DFT results

r2SCAN meta-GGA run on caesium tin iodide (Pnma) finished: magnetic moment = 0.00 μB/formula unit
r2SCAN meta-GGA run on Co12Ce2P7 (P-6) finished: magnetic moment = 7.22 μB/formula unit
r2SCAN+rVV10 run on SnCdSCl2 (Cmcm) finished: magnetic moment = 0.00 μB/formula unit
r2SCAN+rVV10 run on GaHg2AgS4 (Pmn21) finished: magnetic moment = 0.00 μB/formula unit